1. LaGa₃Al (I4mm): LDA (remark: doubtful: it includes the strain energy of another functional's geometry) ΔHf -0.48 eV/atom
2. MnSn₂F₆ (C2/c): r²SCAN+U+rVV10 paramagnetic Curie–Weiss temperature 0.85 K